Simulation summary

Calculations on hexagonal Ba2 Cl6 Sr1 in #189 with MACE-MPA-0 (machine-learned potential) yield a volume of the conventional unit cell of 259.0 Å³, a number of formula units Z of 1 and a volume per atom of 28.77 Å³. Calculations on Hf2I3Br in P21/m with r2SCAN+rVV10 yield a cell volume of 358.9 Å³ and a number of formula units Z of 2. With r2SCAN+U, we obtain for monoclinic Cu1 O3 Rb3 in #14 a cell volume (28 atoms) of 537.3 Å³. Calculations on anhydrite III (calcium sulfate) in #180 with r²SCAN yield a volume of the conventional unit cell (18 atoms) of 265.5 Å³.